Computed values

Formula, Symmetry, Theory, Other spins edge below the valence band top [eV], Other spins edge above the conduction band bottom [eV]
Ba₂ThPuO₆, "C2/m, #12", r²SCAN+U, 1.10, 1.07